Q: What does r2SCAN+rVV10 give for orthorhombic Y2TiO5?
A: The cell volume is 425.0 Å³ and the number of formula units Z is 4.

Q: What does r²SCAN give for BaNi2Ge2 (Pnma)?
A: The volume of the conventional unit cell is 410.0 Å³ and the number of atoms in the cell is 20.

Q: What does r2SCAN+U give for NaFe11O16 (P1, triclinic)?
A: The unit cell volume (Z = 1) is 303.0 Å³ and the volume per atom is 10.82 Å³.

Task: estimate the PBE+D3(BJ) result for W2MoReS8 (P3m1, trigonal).
Answer: cell volume 206.4 Å³, number of atoms in the cell 12 and volume per atom 17.20 Å³

Q: What does PBE give for Ti3Mn4Os2Si3 (Imm2, orthorhombic)?
A: The volume of the conventional unit cell is 305.0 Å³ and the number of formula units Z is 2.

Q: What does r2SCAN+rVV10 give for FeNb2Se6 (C2/m)?
A: The volume of the conventional unit cell (18 atoms) is 395.5 Å³.

Q: What does optB88-vdW give for La2Ni2GaAs (Imm2, orthorhombic)?
A: The unit-cell volume is 254.9 Å³ and the number of atoms in the cell is 12.

Task: estimate the PBEsol result for AgAlPt3O8 (R3m, rhombohedral).
Answer: cell volume V (hexagonal axes, 39 atoms) 456.9 Å³

Q: What does PBEsol give for Co8GeN (P-42m, tetragonal)?
A: The conventional cell volume (Z = 1) is 115.4 Å³ and the volume per atom is 11.54 Å³.

Q: What does LDA give for Pb2SnS3 (Immm, orthorhombic)?
A: The unit-cell volume (12 atoms) is 297.9 Å³.

Task: estimate the r²SCAN result for Hf2ZrN4 (C2/m, monoclinic).
Answer: cell volume 186.3 Å³ and number of formula units Z 2

Task: estimate the HSE12 result for Mn2Fe5Al (I4/mmm, tetragonal) (remark: doubtful: it relaxed to a cell whose proportions differ from the given one's by over 8%).
Answer: volume of the conventional unit cell 230.6 Å³, number of atoms in the cell 16 and volume per atom 14.41 Å³

Q: What does PBEsol give for MgHfAgZn (F-43m)?
A: The cell volume V is 281.1 Å³ and the number of formula units Z is 4.

Q: What does GFN1-xTB (tight binding) give for Ag2ZnCl4 (C2, monoclinic)?
A: The unit-cell volume (Z = 2) is 383.9 Å³.

Q: What does PBEsol give for Sn3Ge3Se3Te2S (Amm2, orthorhombic)?
A: The unit cell volume (24 atoms) is 609.1 Å³.

Task: estimate the r²SCAN result for RbTiF5 (C2/m, monoclinic).
Answer: cell volume V 217.3 Å³ and number of formula units Z 2